Computed values

In5Te in P-1, (02-1) surface
functional: r2SCAN+rVV10
work function φ: 4.02 eV

ReB2-type WB2(10-11) surface in P6_3/mmc, No. 194, top layer B, then B and W
functional: DFT (r2SCAN)
work function φ: 4.72 eV

Ru6Ti5Sb(001) surface in Immm, No. 71, slab thickness = 13.0 Å
functional: hybrid DFT (HSE06)
work function φ: 4.66 eV

Pt3Si in Pnma, (011) surface
functional: DFT (r2SCAN)
work function φ: 5.37 eV

CaBe13 in Fm-3c, (100) surface, ending in half a plane of Ca over 2 Be
functional: DFT (r2SCAN)
work function φ: 3.40 eV

Mg5Ga3 in I4/mcm, (111) surface
functional: DFT (r2SCAN)
work function φ: 3.82 eV

GaInO2(0001) surface in R-3m, No. 166
functional: DFT (r2SCAN)
work function φ: 4.01 eV

CrP2(100) surface in C2/m, No. 12, slab thickness = 17.6 Å
functional: MS1
work function φ: 4.56 eV

LaPdGe2 in Cmcm, (001) surface, 8.8 Å film
functional: DFT (PBEsol)
work function φ: 3.88 eV

Ru2LaP2(001) surface in I4/mmm, No. 139, top layer La, then P
functional: DFT (r2SCAN)
work function φ: 2.72 eV

Ti2ScN2(20-1) surface in C2/m, No. 12
functional: DFT (r2SCAN)
work function φ: 3.15 eV

PtMgPr(11-20) surface in P-62m, No. 189, top layer a half layer of Mg, then 2 Mg
functional: DFT (r2SCAN)
work function φ: 3.32 eV

Ta6C3N(0001) surface in R3, No. 146, top layer C, then 3 Ta, C and C
functional: DFT (r2SCAN)
work function φ: 4.99 eV

AgCuAl4 in P3m1, (11-20) surface, 4.2 Å film
functional: DFT (PBEsol)
remark: doubtful: the cells may differ in a second way, such as a distortion that only some of them made, so their differences needn't come from the stated change
work function φ: 4.28 eV

RuRe2O6 in Pbcn, (001) surface
functional: DFT (r2SCAN)
work function φ: 4.71 eV

BaSrZn in I4mm, (103) surface, ending in half a plane of Sr over Ba
functional: DFT (r2SCAN)
work function φ: 2.53 eV